Simulation summary

Q: What does r2SCAN meta-GGA give for tetragonal Sc4RhGa3 [P4/mmm] (remark: metallic, and in good metals electrons carry most of the heat)?
A: The B/G ratio is 2.46, the longitudinal sound velocity is 5.11 km s⁻¹, the S-wave velocity VS is 2.62 km s⁻¹, the average elastic wave velocity vm is 2.94 km s⁻¹, the Debye temperature is 333 K and the minimum lattice contribution to the thermal conductivity is 0.84 W/(m K).

Q: What does r2SCAN meta-GGA give for Tm5Ir2 [C2/c] (remark: metallic, and in good metals electrons carry most of the heat)?
A: The B/G ratio is 2.91, the longitudinal sound velocity is 3.13 km s⁻¹, the S-wave velocity VS is 1.52 km s⁻¹, the average elastic wave velocity vm is 1.70 km s⁻¹, the Debye temperature is 174 K and the minimum lattice contribution to the thermal conductivity is 0.40 W/(m K).

Task: estimate the r2SCAN meta-GGA result for hexagonal ordered Hf2CTe0.5S0.5 [P-6m2] (remark: metallic, and in good metals electrons carry most of the heat).
Answer: B/G ratio 1.42, longitudinal sound velocity 5.26 km s⁻¹, S-wave velocity VS 3.17 km s⁻¹, average elastic wave velocity vm 3.51 km s⁻¹, Debye temperature 413 K and minimum lattice contribution to the thermal conductivity 1.0 W/(m K)

Q: What does r2SCAN+U give for Fe2V3Sb(PO4)6 [P1]?
A: The B/G ratio is 2.50, the longitudinal sound velocity is 7.80 km s⁻¹, the S-wave velocity VS is 3.98 km s⁻¹, the average elastic wave velocity vm is 4.46 km s⁻¹, the Debye temperature is 575 K and the minimum lattice contribution to the thermal conductivity is 1.6 W/(m K).

Q: What does r2SCAN meta-GGA give for tetragonal Sc8SnS4 [I4/m] (remark: metallic, and in good metals electrons carry most of the heat)?
A: The B/G ratio is 2.20, the longitudinal sound velocity is 5.96 km s⁻¹, the S-wave velocity VS is 3.17 km s⁻¹, the average elastic wave velocity vm is 3.54 km s⁻¹, the Debye temperature is 385 K and the minimum lattice contribution to the thermal conductivity is 0.91 W/(m K).

Task: estimate the r2SCAN+U result for Sr2YMoO6 [C2/m].
Answer: B/G ratio 2.36, longitudinal sound velocity 6.50 km s⁻¹, S-wave velocity VS 3.38 km s⁻¹, average elastic wave velocity vm 3.78 km s⁻¹, Debye temperature 468 K and minimum lattice contribution to the thermal conductivity 1.3 W/(m K)

Q: What does r2SCAN meta-GGA give for tetragonal La3MoN5 [I4/mcm]?
A: The B/G ratio is 1.93, the longitudinal sound velocity is 5.63 km s⁻¹, the S-wave velocity VS is 3.11 km s⁻¹, the average elastic wave velocity vm is 3.47 km s⁻¹, the Debye temperature is 413 K and the minimum lattice contribution to the thermal conductivity is 1.1 W/(m K).

Task: estimate the r2SCAN+rVV10 result for orthorhombic LaY3Sb4 [Cmmm] (remark: metallic, and in good metals electrons carry most of the heat).
Answer: B/G ratio 1.64, longitudinal sound velocity 4.37 km s⁻¹, S-wave velocity VS 2.53 km s⁻¹, average elastic wave velocity vm 2.81 km s⁻¹, Debye temperature 267 K and minimum lattice contribution to the thermal conductivity 0.53 W/(m K)

Task: estimate the r2SCAN meta-GGA result for orthorhombic Ba3VO6 [Cmc21].
Answer: B/G ratio 2.70, longitudinal sound velocity 4.02 km s⁻¹, S-wave velocity VS 2.00 km s⁻¹, average elastic wave velocity vm 2.24 km s⁻¹, Debye temperature 247 K and minimum lattice contribution to the thermal conductivity 0.61 W/(m K)

Task: estimate the r2SCAN meta-GGA result for orthorhombic Y3Cu3Al8 [Immm] (remark: metallic, and in good metals electrons carry most of the heat).
Answer: B/G ratio 1.50, longitudinal sound velocity 6.15 km s⁻¹, S-wave velocity VS 3.65 km s⁻¹, average elastic wave velocity vm 4.04 km s⁻¹, Debye temperature 459 K and minimum lattice contribution to the thermal conductivity 1.1 W/(m K)

Task: estimate the r2SCAN+rVV10 result for La3BiPO [P21/m] (remark: metallic, and in good metals electrons carry most of the heat).
Answer: B/G ratio 1.69, longitudinal sound velocity 3.97 km s⁻¹, S-wave velocity VS 2.29 km s⁻¹, average elastic wave velocity vm 2.54 km s⁻¹, Debye temperature 244 K and minimum lattice contribution to the thermal conductivity 0.50 W/(m K)

Q: What does r2SCAN+rVV10 give for triclinic C12H34Cl2N4O2P2Pt [P-1]?
A: The B/G ratio is 2.31, the longitudinal sound velocity is 3.30 km s⁻¹, the S-wave velocity VS is 1.73 km s⁻¹, the average elastic wave velocity vm is 1.94 km s⁻¹, the Debye temperature is 275 K and the minimum lattice contribution to the thermal conductivity is 0.86 W/(m K).

Q: What does r2SCAN meta-GGA give for trigonal Pd4Cu3Zn2 [P-3m1] (remark: metallic, and in good metals electrons carry most of the heat)?
A: The B/G ratio is 3.92, the longitudinal sound velocity is 4.62 km s⁻¹, the S-wave velocity VS is 2.02 km s⁻¹, the average elastic wave velocity vm is 2.28 km s⁻¹, the Debye temperature is 286 K and the minimum lattice contribution to the thermal conductivity is 0.85 W/(m K).

Task: estimate the r2SCAN meta-GGA result for Ni2IrPdSi2 [P4mm] (remark: metallic, and in good metals electrons carry most of the heat).
Answer: B/G ratio 3.01, longitudinal sound velocity 5.66 km s⁻¹, S-wave velocity VS 2.71 km s⁻¹, average elastic wave velocity vm 3.05 km s⁻¹, Debye temperature 393 K and minimum lattice contribution to the thermal conductivity 1.2 W/(m K)

Q: What does r2SCAN meta-GGA give for tetragonal Pd8Al21 [I41/a] (remark: metallic, and in good metals electrons carry most of the heat)?
A: The B/G ratio is 2.14, the longitudinal sound velocity is 6.24 km s⁻¹, the S-wave velocity VS is 3.35 km s⁻¹, the average elastic wave velocity vm is 3.74 km s⁻¹, the Debye temperature is 447 K and the minimum lattice contribution to the thermal conductivity is 1.2 W/(m K).

Q: What does r2SCAN+rVV10 give for RhBi4 [Ia-3d] (remark: metallic, and in good metals electrons carry most of the heat)?
A: The B/G ratio is 3.06, the longitudinal sound velocity is 2.46 km s⁻¹, the S-wave velocity VS is 1.17 km s⁻¹, the average elastic wave velocity vm is 1.32 km s⁻¹, the Debye temperature is 129 K and the minimum lattice contribution to the thermal conductivity is 0.29 W/(m K).

Q: What does r2SCAN+U give for monoclinic SrCo3(P2O7)2 [P21/c]?
A: The B/G ratio is 1.99, the longitudinal sound velocity is 6.43 km s⁻¹, the S-wave velocity VS is 3.53 km s⁻¹, the average elastic wave velocity vm is 3.93 km s⁻¹, the Debye temperature is 517 K and the minimum lattice contribution to the thermal conductivity is 1.5 W/(m K).

Task: estimate the r2SCAN meta-GGA result for rocksalt barium monoxide.
Answer: B/G ratio 2.04, longitudinal sound velocity 4.58 km s⁻¹, S-wave velocity VS 2.50 km s⁻¹, average elastic wave velocity vm 2.79 km s⁻¹, Debye temperature 299 K and minimum lattice contribution to the thermal conductivity 0.69 W/(m K)
As measured, BaO (Fm-3m) has a longitudinal speed of sound of 4.489 km/s (rock salt, 280 K, adiabatic, Hill average of single-crystal constants, ultrasonic pulse), a transverse speed of sound of 2.473 km/s (rock salt, 280 K, adiabatic, Hill average of single-crystal constants, ultrasonic pulse) and a Debye temperature of 296.4 K (rock salt, 280 K, from elastic constants, Hill average of single-crystal constants).

Q: What does r2SCAN meta-GGA give for monoclinic Y6SiP2S3 [C2/m] (remark: metallic, and in good metals electrons carry most of the heat)?
A: The B/G ratio is 1.46, the longitudinal sound velocity is 6.15 km s⁻¹, the S-wave velocity VS is 3.68 km s⁻¹, the average elastic wave velocity vm is 4.07 km s⁻¹, the Debye temperature is 429 K and the minimum lattice contribution to the thermal conductivity is 0.94 W/(m K).

Task: estimate the r2SCAN+rVV10 result for monoclinic Y4Se3S2 [C2/m] (remark: metallic, and in good metals electrons carry most of the heat).
Answer: B/G ratio 1.66, longitudinal sound velocity 4.81 km s⁻¹, S-wave velocity VS 2.78 km s⁻¹, average elastic wave velocity vm 3.09 km s⁻¹, Debye temperature 313 K and minimum lattice contribution to the thermal conductivity 0.67 W/(m K)

Task: estimate the r2SCAN meta-GGA result for V6Au2CN [P4/mmm] (remark: metallic, and in good metals electrons carry most of the heat).
Answer: B/G ratio 1.47, longitudinal sound velocity 6.25 km s⁻¹, S-wave velocity VS 3.74 km s⁻¹, average elastic wave velocity vm 4.14 km s⁻¹, Debye temperature 526 K and minimum lattice contribution to the thermal conductivity 1.4 W/(m K)

Task: estimate the r2SCAN+U result for tetragonal magnesium manganese(III) oxide (MgMn2O4) [I41/a].
Answer: B/G ratio 2.67, longitudinal sound velocity 7.45 km s⁻¹, S-wave velocity VS 3.72 km s⁻¹, average elastic wave velocity vm 4.17 km s⁻¹, Debye temperature 562 K and minimum lattice contribution to the thermal conductivity 1.7 W/(m K)

Q: What does r2SCAN meta-GGA give for melilite-type Er2Be2GeO7?
A: The B/G ratio is 1.89, the longitudinal sound velocity is 6.47 km s⁻¹, the S-wave velocity VS is 3.60 km s⁻¹, the average elastic wave velocity vm is 4.01 km s⁻¹, the Debye temperature is 543 K and the minimum lattice contribution to the thermal conductivity is 1.6 W/(m K).

Q: What does r2SCAN+rVV10 give for monoclinic C11H9NO4 [P21]?
A: The B/G ratio is 2.72, the longitudinal sound velocity is 3.68 km s⁻¹, the S-wave velocity VS is 1.83 km s⁻¹, the average elastic wave velocity vm is 2.05 km s⁻¹, the Debye temperature is 290 K and the minimum lattice contribution to the thermal conductivity is 0.92 W/(m K).